At the GGA-PBEsol level, cubic PbRuO3 [Pm-3m] shows a conventional cell volume (Z = 1) of 60.24 Å³ and a volume per atom of 12.05 Å³. At the optB88-vdW level, orthorhombic AuCu [Pmmn] (remark: doubtful: it relaxed to a cell whose proportions differ from the given one's by over 8%) shows a unit cell volume (Z = 2) of 61.15 Å³. At the r²SCAN level, monoclinic Rh2TiIn [C2/m] shows a volume of the unit cell of 249.1 Å³ and a number of formula units Z of 4. At the GFN1-xTB (tight binding) level, orthorhombic GaB3N3As [Pmm2] shows a conventional cell volume of 95.52 Å³ and a number of atoms in the cell of 8. According to optB86b-vdW, rock-salt YbS [Fm-3m] has a cell volume V of 168.3 Å³, a number of formula units Z of 4 and a volume per atom of 21.04 Å³. At the r²SCAN level, monoclinic K3RbAg2Bi2 [Pm] shows a unit-cell volume (8 atoms) of 294.6 Å³. According to GGA-PBEsol, EuSi2 [P4132] has a volume of the conventional unit cell of 253.7 Å³, a number of atoms in the cell of 12 and a volume per atom of 21.14 Å³. According to r²SCAN, tetragonal MgBe2F6 [I-42m] has a unit cell volume (Z = 4) of 755.6 Å³. According to SevenNet-l3i5 (machine-learned potential), tetragonal PbTi2SnSe6 [P4/mmm] has a unit cell volume (10 atoms) of 249.7 Å³. At the GGA-PBEsol level, orthorhombic Li3ClI2 [Imm2] shows a cell volume (12 atoms) of 329.0 Å³. According to SCAN+rVV10, BiSb3Se6 [Pm] has a cell volume V of 276.8 Å³ and a number of atoms in the cell of 10. At the r²SCAN level, tetragonal YFeC [P4/nmm] shows a volume of the unit cell of 88.38 Å³, a number of formula units Z of 2 and a volume per atom of 14.73 Å³.